{"formula": "C₈H₆O₄", "sg": "P1̄", "xc": "rVV10", "unit-cell volume (36 atoms) [Å³]": 334.3, "volume per atom [Å³]": 9.286}
{"formula": "Cs₂In₂(Te₄O₁₀)(TeO₃)₂", "sg": "P1̄", "xc": "DFT (r2SCAN)", "unit-cell volume (Z = 1) [Å³]": 478.9}
{"formula": "TaSiNi12Ga2", "sg": "I4/mmm", "xc": "DFT (PBEsol)", "unit-cell volume (32 atoms) [Å³]": 354.1}
{"formula": "TaMo", "sg": "R3̄m", "xc": "PET-OMAD-S (machine-learned potential)", "unit-cell volume (hexagonal axes) [Å³]": 392.3, "number of atoms in the cell": 24}
{"formula": "LiSr₂Zn₂GaN₄", "sg": "P2₁", "xc": "DFT (r2SCAN)", "unit-cell volume [Å³]": 264.0, "number of formula units Z": 2}
{"formula": "Fe₃Co₅Pt", "sg": "Imm2", "xc": "DFT (r2SCAN)", "unit-cell volume [Å³]": 212.0, "number of formula units Z": 2, "volume per atom [Å³]": 11.78}
{"formula": "Hf₂Zr₄Pt₃AuNi₂Al₆", "sg": "Cm", "xc": "DFT (r2SCAN)", "unit-cell volume [Å³]": 617.3, "number of atoms in the cell": 36}
{"formula": "SnMoN2", "sg": "Pmn21", "xc": "r2SCAN+rVV10", "unit-cell volume (Z = 2) [Å³]": 111.8}
{"formula": "alpha-MoO3", "sg": "Pnma", "xc": "DFT (LDA)", "unit-cell volume (16 atoms) [Å³]": 190.0}
{"formula": "NbO", "sg": "Pm-3m", "xc": "HSEsol+SOC", "unit-cell volume [Å³]": 72.56, "number of formula units Z": 3}
{"formula": "Ga₄P₂AsSb", "sg": "Cm", "xc": "DFT (LDA)", "unit-cell volume [Å³]": 354.7, "number of formula units Z": 2}
{"formula": "Be3AlPBi2", "sg": "P-6m2", "xc": "PET-MAD-S 1.6 (machine-learned potential)", "unit-cell volume [Å³]": 139.6, "number of atoms in the cell": 7, "volume per atom [Å³]": 19.95}
{"formula": "SrMg₂CO", "sg": "P3m1", "xc": "PBE+D3", "unit-cell volume (5 atoms) [Å³]": 78.53}
{"formula": "TiAgGa₂", "sg": "Fm3̄m", "xc": "DFT (PBE)", "unit-cell volume [Å³]": 268.3, "number of formula units Z": 4}
{"formula": "HfTi₅C₃", "sg": "C2/m", "xc": "DFT (r2SCAN)", "unit-cell volume [Å³]": 1000, "number of formula units Z": 8}
{"formula": "Sr₂Sc₂CuAgTe₆", "sg": "Amm2", "xc": "hybrid DFT (HSE06)", "unit-cell volume (24 atoms) [Å³]": 685.0}
{"formula": "Zn₂BeS₃", "sg": "Cc", "xc": "r2SCAN+rVV10", "unit-cell volume [Å³]": 420.5, "number of atoms in the cell": 24}
{"formula": "body-centered cubic niobium", "xc": "DFT (r2SCAN)", "unit-cell volume [Å³]": 36.05, "number of atoms in the cell": 2}
{"formula": "double perovskite Na₂TiTeO₆", "xc": "DFT (r2SCAN)", "unit-cell volume [Å³]": 218.0, "number of atoms in the cell": 20}
{"formula": "Cs₂NaGaCl₆", "sg": "R3̄m", "xc": "MACE-MPA-0 (machine-learned potential)", "unit-cell volume (hexagonal axes, Z = 6) [Å³]": 1802}
{"formula": "Li₃Zn", "sg": "P6₃/mmc", "xc": "hybrid DFT (HSE06)", "unit-cell volume (Z = 2) [Å³]": 136.2}
{"formula": "Nb₃AsS₃", "sg": "P6₃/m", "xc": "DFT (r2SCAN)", "unit-cell volume [Å³]": 284.1, "number of formula units Z": 2, "volume per atom [Å³]": 20.29}
{"formula": "Cs₂SeI₄", "sg": "I4/mmm", "xc": "hybrid DFT (HSE06)", "unit-cell volume (Z = 2) [Å³]": 757.9}
{"formula": "WPt₄Pd", "sg": "Pmmm", "xc": "r2SCAN+rVV10", "unit-cell volume (6 atoms) [Å³]": 90.19}
{"formula": "magnesium heptaboride", "sg": "Imma", "xc": "DFT (PBEsol)", "unit-cell volume [Å³]": 499.8, "number of formula units Z": 8}
{"formula": "AgInSSe", "sg": "I2₁2₁2₁", "xc": "DFT (r2SCAN)", "unit-cell volume [Å³]": 419.7, "number of formula units Z": 4}
{"formula": "trigonal tellurium", "sg": "P3₂21", "xc": "DFT (PBEsol)", "unit-cell volume [Å³]": 96.05, "number of atoms in the cell": 3, "volume per atom [Å³]": 32.02}
{"formula": "LiCoPdO₄", "sg": "Imma", "xc": "r2SCAN+U", "unit-cell volume (Z = 4) [Å³]": 279.4}
{"formula": "La2CdZnP2O2", "sg": "P-4m2", "xc": "DFT (PBEsol)", "unit-cell volume [Å³]": 146.7, "number of formula units Z": 1, "volume per atom [Å³]": 18.34}
{"formula": "SrHgO₂", "sg": "Pnma", "xc": "DFT (PBE)", "unit-cell volume [Å³]": 262.1, "number of atoms in the cell": 16}
{"formula": "GaBP2", "sg": "R3m", "xc": "DFT (PBEsol)", "unit-cell volume (hexagonal axes, 12 atoms) [Å³]": 187.4}
{"formula": "Rb₂Au₃Sn₂", "sg": "P2₁/c", "xc": "DFT (r2SCAN)", "unit-cell volume (Z = 2) [Å³]": 477.8}